Computed values

* Hg₂ZnSe₃ (space group No. 44), temperature: 300: r2SCAN+rVV10 (remark: without scattering by electrons) lattice thermal conductivity in its best direction at 300 K by the Boltzmann equation in r2SCAN 0.91 W/(m K), mean lattice thermal conductivity with one isotope of each element at 300 K by the Boltzmann equation in r2SCAN 0.63 W/(m K), lattice thermal conductivity along a at 300 K by the Boltzmann equation in r2SCAN 0.91 W/(m K), lattice thermal conductivity along b at 300 K by the Boltzmann equation in r2SCAN 0.44 W/(m K), lattice thermal conductivity along c at 300 K by the Boltzmann equation in r2SCAN 0.53 W/(m K)
* monoclinic wolframite scandium niobate: r²SCAN lattice thermal conductivity in its best direction at 300 K by the Boltzmann equation in r2SCAN 10.47 W/(m K)
* CuAlP₂Se₆ (space group No. 146): r2SCAN+rVV10 lattice thermal conductivity in its best direction at 300 K by the Boltzmann equation in r2SCAN 2.74 W/(m K)
* ordered KNaSnSbI₀.₅Br₀.₅ (space group No. 160), temperature: 300: r2SCAN+rVV10 lattice thermal conductivity in its best direction at 300 K by the Boltzmann equation in r2SCAN 1.20 W/(m K), mean lattice thermal conductivity with one isotope of each element at 300 K by the Boltzmann equation in r2SCAN 1.02 W/(m K), share of the heat-carrying phonons' scattering that is by four-phonon collisions at 300 K by the Boltzmann equation in r2SCAN 17.4 %, free path beyond which half of the heat is carried at 300 K by the Boltzmann equation in r2SCAN 10.9 nm, lattice thermal conductivity along a at 300 K by the Boltzmann equation in r2SCAN 1.20 W/(m K), lattice thermal conductivity along b at 300 K by the Boltzmann equation in r2SCAN 1.20 W/(m K)
* Sc₆MoO₁₂ (space group No. 148): r²SCAN lattice thermal conductivity in its best direction at 300 K by the Boltzmann equation in r2SCAN 5.77 W/(m K)
* Lu₂CrThO₈ (space group No. 111), temperature: 300: r²SCAN lattice thermal conductivity in its best direction at 300 K by the Boltzmann equation in r2SCAN 6.61 W/(m K), mean lattice thermal conductivity with one isotope of each element at 300 K by the Boltzmann equation in r2SCAN 5.27 W/(m K), share of the heat-carrying phonons' scattering that is by four-phonon collisions at 300 K by the Boltzmann equation in r2SCAN 11.1 %, free path beyond which half of the heat is carried at 300 K by the Boltzmann equation in r2SCAN 24.8 nm, lattice thermal conductivity along a at 300 K by the Boltzmann equation in r2SCAN 6.61 W/(m K), lattice thermal conductivity along b at 300 K by the Boltzmann equation in r2SCAN 6.61 W/(m K)
* silicon disulfide (space group No. 98), temperature: 300: r²SCAN lattice thermal conductivity in its best direction at 300 K by the Boltzmann equation in r2SCAN 5.92 W/(m K), mean lattice thermal conductivity with one isotope of each element at 300 K by the Boltzmann equation in r2SCAN 3.02 W/(m K), share of the heat-carrying phonons' scattering that is by four-phonon collisions at 300 K by the Boltzmann equation in r2SCAN 15.0 %, free path beyond which half of the heat is carried at 300 K by the Boltzmann equation in r2SCAN 22.0 nm, lattice thermal conductivity along a at 300 K by the Boltzmann equation in r2SCAN 1.52 W/(m K), lattice thermal conductivity along b at 300 K by the Boltzmann equation in r2SCAN 1.52 W/(m K)
* TiSn9O20 (space group Cmmm), temperature: 300: r²SCAN lattice thermal conductivity in its best direction at 300 K by the Boltzmann equation in r2SCAN 29.60 W/(m K), mean lattice thermal conductivity with one isotope of each element at 300 K by the Boltzmann equation in r2SCAN 26.10 W/(m K), share of the heat-carrying phonons' scattering that is by four-phonon collisions at 300 K by the Boltzmann equation in r2SCAN 3.9 %, free path beyond which half of the heat is carried at 300 K by the Boltzmann equation in r2SCAN 76.9 nm, lattice thermal conductivity along a at 300 K by the Boltzmann equation in r2SCAN 21.62 W/(m K), lattice thermal conductivity along b at 300 K by the Boltzmann equation in r2SCAN 24.30 W/(m K)
* Ba₂Zn₂Sb₂O (space group No. 194): r2SCAN+rVV10 lattice thermal conductivity in its best direction at 300 K by the Boltzmann equation in r2SCAN 3.62 W/(m K)
* dysprosium(III) chloride (space group No. 12), temperature: 300: r2SCAN+rVV10 lattice thermal conductivity in its best direction at 300 K by the Boltzmann equation in r2SCAN 1.21 W/(m K), mean lattice thermal conductivity with one isotope of each element at 300 K by the Boltzmann equation in r2SCAN 0.94 W/(m K), share of the heat-carrying phonons' scattering that is by four-phonon collisions at 300 K by the Boltzmann equation in r2SCAN 30.0 %, free path beyond which half of the heat is carried at 300 K by the Boltzmann equation in r2SCAN 10.7 nm, lattice thermal conductivity along a at 300 K by the Boltzmann equation in r2SCAN 1.21 W/(m K), lattice thermal conductivity along b at 300 K by the Boltzmann equation in r2SCAN 1.14 W/(m K)
* Ag2GaAlSe2S2 (space group C2): r²SCAN lattice thermal conductivity in its best direction at 300 K by the Boltzmann equation in r2SCAN 0.74 W/(m K)
* ordered Hg₀.₂Cd₀.₈Se (space group No. 160): r2SCAN+rVV10 lattice thermal conductivity in its best direction at 300 K by the Boltzmann equation in r2SCAN 1.52 W/(m K)